DFT results

Cs4YNp3S8 (R-3m) by r2SCAN+rVV10 => total magnetic moment 12.0 μB per formula unit
MnIr2O5 (Cc) by r2SCAN+U => total magnetic moment 3.32 μB/formula unit
Sr3Pd4H12 (P-6m2) by r2SCAN => M$_{tot}$ per f.u. 0.00 μ_B
Sc$_{2}$Mn$_{2}$NiRh$_{3}$ (No. 69) by r2SCAN (remark: another spin order may be lower) => net moment 9.34 μB/formula unit